| formula | space group | theory | result |
|---|---|---|---|
| Sn3S2SeTe3 | R3 | BEEF-vdW | volume of the unit cell (hexagonal axes) 834.3 Å³; number of formula units Z 3 |
| ZnLi2Sc3 | P4/mmm | DFT-PBEsol | unit cell volume (6 atoms) 117.7 Å³; volume per atom 19.62 Å³ |
| V2Ba3O8 | R-3m | DFT (LDA) | conventional cell volume (hexagonal axes, Z = 3) 580.3 Å³ |
| CsCl-type GaCo | - | DFT (LDA) | cell volume (2 atoms) 22.11 Å³ |
| Pt5Ba4P5 | Cmcm | DFT-r2SCAN | unit cell volume 1239 Å³; number of atoms in the cell 56 |
| Be7Zn2HgTe10 | C2 | r2SCAN+rVV10 | volume of the unit cell (40 atoms) 987.2 Å³ |
| NaCN | R3m | DFT-PBEsol | cell volume (hexagonal axes, Z = 3) 138.4 Å³ |
| SiO2 | Imma | Tersoff (force field) | volume of the unit cell 473.0 Å³; number of formula units Z 8 |
| rock-salt TlCl | Fm-3m | DFT-PBE | volume of the conventional unit cell (Z = 4) 276.0 Å³ |
| CuSrBaO3 | Imm2 | DFT-PBEsol | unit cell volume (Z = 2) 188.0 Å³ |
| dhcp Co | P63/mmc | MACE-MPA-0 (machine-learned potential) | volume of the unit cell 43.54 Å³; number of atoms in the cell 4; volume per atom 10.88 Å³ |
| ZrHf5N6O3 | Cm | DFT-PBEsol | unit-cell volume 350.6 Å³; number of formula units Z 2; volume per atom 11.69 Å³ |
| Sr2TeSeV4O16 | C2/m | DFT-r2SCAN | cell volume 725.9 Å³; number of atoms in the cell 48; volume per atom 15.12 Å³ |
| LaBN2 | P-1 | DFT-r2SCAN | volume of the unit cell 306.2 Å³; number of atoms in the cell 24 |
| MgAl4B2O10 | P21/c | DFT-r2SCAN | unit cell volume 281.2 Å³; number of atoms in the cell 34; volume per atom 8.270 Å³ |
| Sc3Y | P6_3/mmc | AM05 | cell volume V (Z = 2) 205.0 Å³ |
| Nb2TiB6 | P6/mmm | DFT-r2SCAN | unit cell volume 80.91 Å³; number of formula units Z 1 |
| NiAs-type BaO | - | DFT-r2SCAN | unit cell volume 82.24 Å³; number of formula units Z 2; volume per atom 20.56 Å³ |
| Cd2SrK2Te4 | C2/m | DFT-r2SCAN | volume of the conventional unit cell 664.1 Å³; number of formula units Z 2 |
| wurtzite InSb | P6_3mc | MACE-MPA-0 (machine-learned potential) | conventional cell volume (Z = 2) 144.4 Å³ |
| Pb4C3Ge | P-43m | DFT-PBE | unit cell volume 180.3 Å³; number of formula units Z 1; volume per atom 22.54 Å³ |
| AuHf8Zr7O32 | P1 | PBE0 | cell volume 539.5 Å³; number of formula units Z 1 |
| TiThF8 | P4/nbm | r2SCAN+rVV10 | volume of the conventional unit cell 286.0 Å³; number of formula units Z 2 |
| MnPt4Zn3 | Pmmm | HISS | cell volume 115.4 Å³; number of atoms in the cell 8 |